Task: estimate the HSE06+D3(BJ) result for an isolated sheet of STeTi (R-3m, no. 166) (layer number N = 1) (remark: doubtful).
Answer: work function 4.5 eV

Task: estimate the DFT (r2SCAN) result for the (100) surface of Hf4CN3 (Pm-3m) (ending in Hf2CN over Hf2N2).
Answer: work function 2.7 eV

Task: estimate the r2SCAN+rVV10 result for the Pb2TeZr5 (111) surface (Cmcm, no. 63).
Answer: work function 3.8 eV

Task: estimate the v2-sregTM result for the (010) surface of HfZr2MoC4 (C2/m) (8.1 Å film).
Answer: work function 3.5 eV

Q: What does r2SCAN+rVV10 give for the Hg3SeTe2 (011) surface (Imm2, no. 44) (outermost layer half a layer of Hg, subsurface Se)?
A: The work function is 3.7 eV.

Q: What does DFT (r2SCAN) give for the Al2GeHf (101) surface (I4/mmm, no. 139)?
A: The work function is 4.3 eV.

Task: estimate the DFT (r2SCAN) result for the CoNiSi (100) surface (Pnma, no. 62).
Answer: work function 4.4 eV

Task: estimate the DFT (r2SCAN) result for the GeS2Sc3 (011) surface (Immm, no. 71) (outermost layer S, subsurface Sc and S).
Answer: work function 4.3 eV

Q: What does DFT (r2SCAN) give for the Ca3Sn4Zn2 (001) surface (C2/m, no. 12) (outermost layer Ca, subsurface ZnSn)?
A: The work function is 3.1 eV.

Q: What does DFT (r2SCAN) give for the TeZr8 (11-20) surface (P-6m2, no. 187)?
A: The work function is 4.0 eV.

Q: What does DFT (r2SCAN) give for the (02-21) surface of Y2NiIr3 (R-3m) (no spin)?
A: The work function is 3.9 eV.

Q: What does optB88-vdW give for the AuGaMg2Sr (100) surface (I4mm, no. 107) (d_slab = 6.6 Å)?
A: The work function is 3.5 eV.

Q: What does HSEsol give for the (11-20) surface of HfTiN (P3m1) (9.3 Å film)?
A: The work function is 3.2 eV.

Q: What does DFT (r2SCAN) give for the Ir2Zr (110) surface (Fd-3m, no. 227) (outermost layer half a layer of Ir, subsurface ZrIr)?
A: The work function is 4.5 eV.

Q: What does DFT (r2SCAN) give for the BGe2Mn6 (10-10) surface (P-62m, no. 189) (outermost layer Mn, subsurface Ge)?
A: The work function is 4.2 eV.

Task: estimate the DFT (r2SCAN) result for the Ge2Ni2Sr (001) surface (I4/mmm, no. 139) (outermost layer half a layer of Sr, subsurface Ge).
Answer: work function 1.5 eV

Q: What does hybrid DFT (HSE06) give for the PtTa8 (100) surface (I4/mmm, no. 139) (d_slab = 14.4 Å)?
A: The work function is 3.9 eV.

Task: estimate the DFT (r2SCAN) result for the Ge2LaMnNi (001) surface (I-4m2, no. 119) (outermost layer Ge, subsurface MnNi).
Answer: work function 4.8 eV

Task: estimate the DFT (r2SCAN) result for the Ag2BaSr (100) surface (Amm2, no. 38) (outermost layer SrAg, subsurface BaAg).
Answer: work function 2.8 eV

Task: estimate the DFT (r2SCAN) result for the BeCoRe (211) surface (Imma, no. 74).
Answer: work function 4.5 eV

Q: What does DFT (r2SCAN) give for the full-Heusler GeRu2V (211) surface?
A: The work function is 4.3 eV.

Task: estimate the DFT (PBEsol) result for the (110) surface of LaSc2Ni (P4/mmm) (6.9 Å film).
Answer: work function 3.1 eV

Task: estimate the DFT (r2SCAN) result for the (11-1) surface of Pd2PbBi (Cm) (ending in Bi over Pd).
Answer: work function 4.2 eV

Task: estimate the DFT (r2SCAN) result for the (10-11) surface of CaLu2Co9 (R-3m).
Answer: work function 3.0 eV